Calculations on P6<sub>3</sub>22 CaTa<sub>4</sub>O<sub>11</sub>(10-12) deposited on Cmcm BaZnOS(010) with r2SCAN+rVV10 yield a work of separation W<sub>sep</sub> of 1.05 J/m^2, a minimum atom–atom distance between film and substrate of 2.39 Å and an interface dipole potential of 0.153 eV.

Calculations on P4<sub>2</sub>/mnm ZnF<sub>2</sub>(110) deposited on I4<sub>1</sub>/amd ZrSiO<sub>4</sub>(100) with r2SCAN+rVV10 yield a work of separation W<sub>sep</sub> of 0.828 J/m^2, a minimum atom–atom distance between film and substrate of 2.09 Å and an interface dipole potential of 1.26 eV.

Calculations on P2<sub>1</sub>/m ZrTe<sub>3</sub>(001) deposited on Fm-3m Co<sub>2</sub>MnAl(110) with r2SCAN+rVV10 yield a work of separation W<sub>sep</sub> of 1.68 J/m^2, a minimum atom–atom distance between film and substrate of 2.46 Å and a contact potential V<sub>c</sub> of -0.00608 eV.

With r2SCAN+rVV10, we obtain for Fdd2 PdF<sub>4</sub>(110) deposited on P6<sub>3</sub>/mmc WSe<sub>2</sub>(0001) a work of separation W<sub>sep</sub> of 0.555 J/m^2, a minimum atom–atom distance between film and substrate of 2.70 Å and an interface dipole potential of 3.56 eV.

With r2SCAN+rVV10, we obtain for I-42d ZnGeAs<sub>2</sub>(110) deposited on P-4m2 AlGaAs<sub>2</sub>(100) [zincblende (110)] an ideal work of separation of 1.80 J/m^2, a d<sub>min</sub> across the interface of 2.43 Å and an interface dipole energy of 0.13 eV.

Calculations on Pnma GeSe(001) deposited on P-4m2 Ga<sub>2</sub>AsP(100) [zincblende (110)] with r2SCAN+rVV10 yield a work of separation W<sub>sep</sub> of 0.62 J/m^2, a minimum atom–atom distance between film and substrate of 2.43 Å and an interface dipole potential of -0.49 eV.

With r2SCAN+rVV10, we obtain for Fm-3m HfN(100) deposited on I4/mcm W<sub>5</sub>Si<sub>3</sub>(100) a work of separation W<sub>sep</sub> of 2.14 J/m^2, a minimum atom–atom distance between film and substrate of 2.23 Å and a contact potential V<sub>c</sub> of -2.22 eV.

With r2SCAN+rVV10, we obtain for Fd-3m CoCr2O4(110) on Cmcm Sr2Ta2O7(010) a work of separation W<sub>sep</sub> of 1.26 J/m^2, a minimum atom–atom distance between film and substrate of 2.02 Å and an interface dipole potential of 1.34 eV.